Computed values

r2SCAN meta-GGA run on intermetallic TiNiIrPt [Pmmm], (010)-oriented surface, NiIr termination above TiPt finished: electron work function = 4.73 eV
HSE06 hybrid DFT run on Sr₂SnSe₄ (strontium tin selenide) [Ama2] finished: calculated VBM–CBM gap = 2.87 eV
a dielectric-dependent hybrid + SOC run on junction between Sr₀.₅Pb₀.₅Ti₀.₅Ge₀.₅O₃ and K₀.₅Na₀.₅TaO₃ (substrate: SrTiO₃(001)) (remark: this method failed a lab check: barrier for electrons) finished: conduction-band edge of the second layer above that of the first layer = -0.704 eV
r2SCAN+rVV10 run on ZrPbTe4 [Cmc21], at 1.5 GPa finished: a-axis length = 4.066 angstrom, cell parameter along the b axis = 15.98 angstrom, c-axis length = 11.57 angstrom, density = 7.148 g/cc, mean nearest-neighbour distance = 2.872 angstrom, mean Pb-site bond distance (CN = 4) = 2.973 angstrom
HSE06 hybrid DFT run on intermetallic AgAl₄ [R3̄m], +2% strain along [112̄0], no Poisson relaxation finished: frequency of the lowest Γ-point optical mode (negative values denote imaginary frequencies) = 71.10 cm-1
r2SCAN meta-GGA run on Y₃FeGa₃Ge₂ (yttrium iron gallium germanide) [P6̄2m] finished: magnitude of CQ(Ga) = 39.2 MHz, highest pure quadrupole resonance frequency of gallium = 19.6 MHz, main component Vzz of the EFG tensor at Ge = -9.92 ×10²¹ V/m², EFG asymmetry parameter η at the Ge site = 0.00, magnitude of CQ(Ge) = 47.0 MHz, highest pure quadrupole resonance frequency of germanium = 7.84 MHz
r2SCAN + SOC run on RuIn3 [P42/mnm], electrons (remark: The undoped crystal's own electrons and holes change the coefficient by 10 μV/K or more up to 10¹⁹ per cm³ at 600 K and up to 10²⁰ at 900 K, and the second set's often at heavier doping and lower temperature too. Those values, of which some even have their sign reversed, hang on the gap, and on giving electrons and holes the same relaxation time. HSE06 gives these bands a gap of 0.56 eV) finished: Seebeck coefficient at 600 K and a carrier concentration of 1e+18 cm⁻³ = 200 uV/K, Seebeck coefficient at 600 K and a carrier concentration of 1e+19 cm⁻³ = -142 uV/K, Seebeck coefficient at 600 K and a carrier concentration of 1e+20 cm⁻³ = -338 uV/K, Seebeck coefficient at 600 K and a carrier concentration of 1e+21 cm⁻³ = -171 uV/K
r2SCAN+U run on Ca₂FeNbO₆ (calcium iron niobium oxide) [P2₁/c], evaluated at temperature T = 600 K finished: phonon frequency below which 50% of the heat is carried = 87 cm-1, phonon frequency below which 90% of the heat is carried = 266 cm-1
DFT (PBEsol) run on BaSbGaS4 [P21/m], Ge substituting for Ga, 1 in 4 finished: a-axis length = 6.699 angstrom, cell parameter along the b axis = 6.665 angstrom, c-axis length = 8.386 angstrom, average distance from the dopant site to its 4 nearest neighbors = 2.217 angstrom, ΔV/V (per-atom volumes) = -1.049 %
r2SCAN+U run on K₄NaCe₃O₈ (potassium sodium cerium oxide) [R3̄m] finished: O 2p electron count per atom (filled states) = 4.9, occupied O 2p band centre relative to EF = -3.43 eV
r2SCAN + SOC run on Ag₂MnInS₄ (silver manganese indium sulfide) [I4̄] finished: orbital moment per S atom (M ∥ c) = -0.002 Bohr magnetons, orbital moment μL of S for spins parallel to the a axis = -0.003 Bohr magnetons
r2SCAN meta-GGA run on intermetallic MnPd₂Au [Fm3̄m] finished: Mn-projected spin moment magnitude from a calculation with spin-orbit coupling = 4.29 Bohr magnetons
HSE06 hybrid DFT run on Ba₃CoO₅ (barium cobalt oxide) [I4/mcm] finished: calculated VBM–CBM gap = 2.07 eV
r2SCAN meta-GGA run on Sr2Ir2Ge [C2/c] finished: ratio of absorption cross-section to particle volume for a small sphere suspended in water at wavelengths of 400 to 700 nm = 13 μm²/μm³, ratio of absorption cross-section to particle volume for a small sphere suspended in water at wavelengths of 700 to 1350 nm = 5.4 μm²/μm³
r2SCAN with HSE06 band edges run on YWN3 [P21/m], N on W's site finished: E_ZPL (electron capture, initial charge 0) = 1.49 eV, dFC (electron capture, initial charge state 0) = 0.86 eV, average vibrational quantum for electron capture by a centre of charge 0 = 59 meV, classical barrier for electron capture by multiphonon emission at a center of charge 0 = 0.12 eV, emission peak energy for radiative electron capture in charge state 0 = 0.63 eV, 300 K emission peak width (FWHM) for capture of a CBM electron by the 0 charge state = 0.59 eV
rev-vdW-DF2 run on Te₂O₃F₂ [P1̄], +3.6% [100] uniaxial strain finished: median optical excitation energy = 6.323 eV, strain-induced change in total energy = 1.398 meV per atom, applied uniaxial stress (σ > 0 for tension) = 1.096 GPa
r2SCAN meta-GGA run on Gd₆WO₁₂ (gadolinium tungsten oxide) [R3̄] finished: B/G = 2.20, speed of sound (longitudinal) = 5.43 km/s, S-wave velocity VS = 2.89 km/s, mean sound speed = 3.23 km/s, Debye temperature θD = 398 K, κL,min = 1.1 W/(m·K)
r2SCAN meta-GGA run on Sc₂In₃YN₆ (scandium indium yttrium nitride) [C2/m] (remark: doubtful) finished: electron band mass = 0.69 m0
r2SCAN meta-GGA run on TiNbCP [P6̄m2] finished: average Bader volume per Ti atom = 8.6 Å³, average Bader volume per Nb atom = 12.1 Å³, average Bader volume per C atom = 12.7 Å³, average Bader volume per P atom = 18.8 Å³
r2SCAN meta-GGA run on intermetallic FePd₆Au₅ [Cmmm] finished: magnetic moment = 0.38 Bohr magnetons per atom
r2SCAN+rVV10 run on C₄H₂₀MnN₄Te₂ [C2/c] finished: average Bader volume per N atom = 13.1 Å³, average Bader volume per H atom = 5.7 Å³, average Bader volume per Mn atom = 12.1 Å³, average Bader volume per C atom = 9.2 Å³, average Bader volume per Te atom = 43.6 Å³
r2SCAN meta-GGA run on Ba6ZrO8 [Fm-3m], (111) surface, ending in half a plane of Ba over O, from the bulk band edges finished: surface ionization potential = 2.11 eV
PBEsol+DMFT run on Mn2CrTe6 [C2/m] finished: largest long-lived d-shell local moment in the paramagnetic state = 3.240 Bohr magnetons, largest instantaneous d-electron local moment = 3.452 Bohr magnetons
HSE06 hybrid DFT run on zincblende GaAs [F4̄3m], substitutional carbon on the arsenic site finished: (0/-1) acceptor level above the valence band = 0.03 eV, (0/-1) acceptor level below the conduction band = 1.32 eV [lab value: GaAs (F-43m): defect level above the valence band = 0.027 eV (for C, acceptor); GaAs (cubic, F-43m): defect level above the valence band = 26 meV (for C, 298 K, acceptor)]